rutile NiF2: calculated and measured properties

Band gap
- experiment: 9.0 eV
- calculated, r2SCAN+U: 4.77 eV
- calculated, r²SCAN: 2.99 eV
- calculated, HSE: 5.98 eV
- calculated, GGA-PBE: 1.35 eV
- calculated, PBE+U: 5.08 eV
- calculated, PBE0: 6.76 eV
- calculated, B3LYP: 5.61 eV
- calculated, GW (G0W0@r2SCAN): 6.52 eV
- calculated, LDA: 0.73 eV
- calculated, mBJ: 6.31 eV
- calculated, optB88-vdW: 1.39 eV
- calculated, GGA-PBEsol: 1.09 eV
- calculated, LAK: 3.44 eV
- calculated, G0W0@HSE06: 8.12 eV

Formation energy
- experiment: -157.2 kcal/mol, or -2.272 eV/atom (formation enthalpy, 298 K)
- experiment: -159.5 kcal/mol, or -2.306 eV/atom (formation enthalpy, 298 K)
- calculated, r²SCAN: -2.256 eV/atom
- calculated, PBE0: -2.495 eV/atom
- calculated, r2SCAN+D4: -2.269 eV/atom
- calculated, r2SCAN+U: -2.309 eV/atom
- calculated, GGA-PBEsol: -1.64 eV/atom
- calculated, optB88-vdW: -1.885 eV/atom
- calculated, HSEsol: -2.436 eV/atom
- calculated, GGA-PBE: -1.707 eV/atom
- calculated, RPBE: -1.651 eV/atom
- calculated, BEEF-vdW, with its ensemble's spread: -1.86 eV/atom
- calculated, rev-vdW-DF2: -1.768 eV/atom
- calculated, HSE: -2.482 eV/atom
- calculated, LAK: -2.584 eV/atom
- calculated, rVV10: -1.894 eV/atom

Heat capacity at 300 K
- experiment: 15.31 cal/(mol K) (heat capacity, 298 K)
- experiment: 64.1 J/(mol K) (heat capacity, 298 K)
- experiment: 64.181 J/(mol K) (heat capacity, 298 K)
- experiment: 64.03 J/(mol K) (heat capacity, 298.15 K)
- calculated, r2SCAN+U, quasi-harmonic to first order, at constant pressure, with the electrons' part, if any: 63 J/(K mol NiF2)

Curie-Weiss temperature
- experiment: -116 K (tetragonal)
- experiment: -115.6 K (rutile, magnetic susceptibility)
- experiment: -115 K
- calculated, r2SCAN+U fit to orders: -82 K
- calculated, r2SCAN+U: -84 K

Bulk modulus
- experiment: 120.7 GPa (adiabatic)
- experiment: 120.71 GPa (rutile, 300 K, adiabatic, Hill average from single-crystal elastic constants, ultrasonic pulse)
- experiment: 119.75 GPa (298 K, isothermal)
- experiment: 119 GPa
- calculated, B3LYP: 113 GPa
- calculated, r²SCAN: 129 GPa
- calculated, vdW-DF-cx: 119 GPa
- calculated, optB86b-vdW: 118 GPa
- calculated, r2SCAN0: 131 GPa
- calculated, RPA, on the r2SCAN+U structure: 119 GPa
- calculated, PBE0: 119 GPa
- calculated, LDA: 147 GPa
- calculated, rev-vdW-DF2: 116 GPa
- calculated, GGA-PBE: 108.1 GPa
- calculated, GGA-PBEsol: 126.4 GPa
- calculated, HSE: 118 GPa
- calculated, r2SCANh: 129 GPa
- calculated, CHGNet 0.3.0 (machine-learned potential): 69.29 GPa

Thermal expansion at 300 K
- experiment: 7.2 10⁻⁶/K (rutile, in the basal plane, 298 K)
- experiment: 9 10⁻⁶/K (rutile, along c, 298 K)
- calculated, r2SCAN+U, quasi-harmonic to first order: 7.6 10⁻⁶/K
- calculated, r2SCAN+U: 7.9 10⁻⁶/K